r²SCAN run on Ga7 Y2 (112) surface (C2/m, no. 12) finished: surface energy σ = 0.91 J/m^2
r2SCAN+rVV10 run on F1 H1 In1 (C2/m, no. 12) finished: CIELAB lightness L* = 65, colour parameter a* = 2, CIELAB b* = -5, chroma C* = 6
GW (G₀W₀@r2SCAN) run on magnesium boronitride (Mg3BN3) (P4/mmm, no. 123) finished: calculated minimum vertical gap between the valence and conduction bands = 2.10 eV, Z factor at the valence band edge = 0.75, spectral weight of the quasiparticle peak at the CBM = 0.82
r²SCAN run on scandium monocarbide (ScC) (Pnma, no. 62) finished: 300 K resistivity of 8-nm-wide square nanowires from r2SCAN, corrected for spin-orbit interaction where applicable = 109.5 μΩ-cm, r2SCAN Drude scattering time τ of electrons at 300 K, including any SOC correction = 11.2 fs, electron-phonon resistivity at 77 K in the Ziman approximation = 7.27 μΩ-cm, unscreened free-carrier plasma energy (r2SCAN meta-GGA, any SOC correction included) = 1.85 eV, phonon-limited TCR at 300 K (r2SCAN, including any SOC correction) = 0.461 % per K, ratio of worst-direction to best-direction resistivity in r2SCAN, after any SOC correction = 2.43
r²SCAN run on F6 Mg1 Nb1 (C2/m, no. 12) finished: niobium 4d occupation number per atom = 2.5, barycentre of the filled part of the Nb 4d band referenced to the valence band edge Ev = -5.71 eV, fluorine 2p occupation number per atom = 5.6, barycentre of the filled part of the F 2p band referenced to the valence band edge Ev = -6.70 eV
r2SCAN+U run on Br6 Ce1 Fr2 Li1 (Fm-3m, no. 225) finished: maximum phonon frequency = 223 1/cm, highest LO phonon frequency at Γ = 216 1/cm, ⟨ωph⟩ = 84 1/cm, first-moment Debye temperature = 162 K, largest gap in the vibrational density of states (VDOS) = 40 1/cm, zero-point vibrational energy = 15.7 meV atom⁻¹
r²SCAN run on Co4 P2 Sc1 (P42/mnm, no. 136) finished: unsigned quadrupole coupling constant (QCC) of Co = 17.8 MHz, Co NQR frequency ν_NQR (highest line) = 3.61 MHz, Vzz at the P nucleus = 1.36 ×10²¹ V/m², asymmetry parameter η of the P EFG tensor = 0.81
rVV10 run on tricarbon disulfide (C3S2) (Cmce, no. 64) finished: lowest Γ-point phonon frequency excluding acoustic modes (imaginary reported as negative) = 24.95 1/cm
r2SCAN+rVV10 run on tetragonal CoPt(100)/t-HfO2(100) interface finished: minimum interfacial distance = 1.94 Å, dipole-induced potential shift at the interface = 1.03 eV
LDA run on Cs1 H2 K1 Pd1 (110) surface (I4mm, no. 107), 9.0 Å thick film finished: CBM depth below vacuum = 1.81 eV
r2SCAN+rVV10 run on C22H16Cl2N6O4 (P-1) finished: energy above the convex hull = 348 meV atom⁻¹, cohesive energy = 5.09 eV atom⁻¹, crystal density = 1.58 g cm⁻³
HSE run on Na1 O2 Tb1 (I41/amd, no. 141), biaxial ε∥ = +0.5%, (001) plane finished: calculated VBM–CBM gap = 4.62 eV
r²SCAN run on Co1 Ru9 Tc3 (10-3) surface (Pm, no. 6) finished: surface energy σ = 2.64 J/m^2
PBEsol+DMFT at 600 K with no U on the anions run on Fe2 O5 Te1 (P21/c, no. 14) finished: photon energy at which an insulator's DMFT absorption coefficient reaches 5 μm⁻¹ = 2.9 eV, DMFT absorption coefficient at 633 nm = 0.0 per μm, 633 nm optical reflectivity within DMFT = 15 %, PM-state gap in the DMFT optical-response calculation = 2.0 eV, solar absorptance αs of a 200 nm thick film (DMFT) = 13.9 %
r²SCAN run on Y2PdPt4Si3 (P-4m2) finished: density of states at the Fermi level = 0.50 per eV per atom
HSE run on La6RhSn2 (P31m), neutral Rh interstitial, 27-atom cell finished: mean density of states in a window of roughly ±0.4 eV centred on EF = 0.779 states/eV per atom